r2SCAN meta-GGA run on LaNiZn11 (C2/m) finished: states at the Fermi level = 0.35 per eV per atom
r2SCAN meta-GGA run on Li4Hg3Bi (I4/mmm) finished: states at the Fermi level = 0.28 per eV per atom
r2SCAN meta-GGA run on Sc3GeN (P4/mbm) finished: states at the Fermi level = 0.56 per eV per atom
r2SCAN meta-GGA run on Ti8CrGe2 (Immm) finished: states at the Fermi level = 0.57 per eV per atom
r2SCAN meta-GGA run on hexagonal Ni3Sn finished: states at the Fermi level = 0.51 per eV per atom
r2SCAN meta-GGA run on La3Rh7Sb4 (C2/m) finished: states at the Fermi level = 0.53 per eV per atom
r2SCAN meta-GGA run on Sc2RuPdGa4 (Amm2) finished: states at the Fermi level = 0.63 per eV per atom
r2SCAN meta-GGA run on Ag15ZnIn4 (P4/mmm) finished: states at the Fermi level = 0.28 per eV per atom
r²SCAN+rVV10 run on BaMgBiSb (I4/mmm) finished: states at the Fermi level = 0.16 per eV per atom
r2SCAN meta-GGA run on YSc2MgZn4 (R-3m) finished: states at the Fermi level = 0.65 per eV per atom
r²SCAN+rVV10 run on NiCoTe4 (C2/m) finished: states at the Fermi level = 0.36 per eV per atom
r2SCAN meta-GGA run on SrPtCuSb2 (P4/nmm) finished: states at the Fermi level = 0.28 per eV per atom
r2SCAN meta-GGA run on Sr2Pt2Ag (Immm) finished: states at the Fermi level = 0.31 per eV per atom
r2SCAN meta-GGA run on Ca2Ir2In3Ga (Cm) finished: states at the Fermi level = 0.50 per eV per atom
r2SCAN meta-GGA run on Sc2Mg (I4/mmm) finished: states at the Fermi level = 0.54 per eV per atom
r2SCAN meta-GGA run on Hf5Rh2In4 (Pbam) finished: states at the Fermi level = 0.24 per eV per atom
r2SCAN meta-GGA run on Y2Ru5ZnB2 (P4/mbm) finished: states at the Fermi level = 0.85 per eV per atom
r2SCAN meta-GGA run on V3Mn (Cmcm) finished: states at the Fermi level = 0.91 per eV per atom
r2SCAN meta-GGA run on Ta4Nb5Ru (P4/mmm) finished: states at the Fermi level = 1.02 per eV per atom
r2SCAN meta-GGA run on Cr2RuRh (Pmmn) finished: states at the Fermi level = 0.69 per eV per atom
r2SCAN meta-GGA run on UAsS (P4/nmm) finished: states at the Fermi level = 0.53 per eV per atom
r2SCAN meta-GGA run on Sc2MgPd9 (P4/mmm) finished: states at the Fermi level = 0.76 per eV per atom
r2SCAN meta-GGA run on VAuZn (Cmcm) finished: states at the Fermi level = 0.55 per eV per atom
r2SCAN meta-GGA run on Ti3Mn2Si3 (Cmcm) finished: states at the Fermi level = 0.69 per eV per atom
r2SCAN meta-GGA run on Ti2CoIr2AgAl2 (P-4m2) finished: states at the Fermi level = 0.56 per eV per atom
r²SCAN+rVV10 run on Au4In2Bi3 (C2/m) finished: states at the Fermi level = 0.42 per eV per atom
r2SCAN meta-GGA run on Cs2AgCaF6 (P4/mmm) finished: states at the Fermi level = 0.11 per eV per atom
r2SCAN meta-GGA run on BaAl2Si2 (P-3m1) finished: states at the Fermi level = 0.11 per eV per atom
r2SCAN meta-GGA run on Sr2CaAu6 (P6/mmm) finished: states at the Fermi level = 0.31 per eV per atom
r²SCAN+rVV10 run on Y4GaTe3 (P2/c) finished: states at the Fermi level = 0.30 per eV per atom
r2SCAN meta-GGA run on V3NiP2 (Pmc2_1) finished: states at the Fermi level = 0.62 per eV per atom
r2SCAN meta-GGA run on La5Al2Sn2 (Cmce) finished: states at the Fermi level = 0.67 per eV per atom